DFT results

[r2SCAN meta-GGA] Ta3Ni4 (I4/mmm): energy above hull = 30 meV/atom, cohesive energy = 6.34 eV/atom, states at Fermi level = 0.47 per eV per atom, unenhanced Sommerfeld coefficient = 7.70 mJ/(mol K²), density = 13.49 g/cm³, formation energy with spin-orbit coupling = -0.280 eV/atom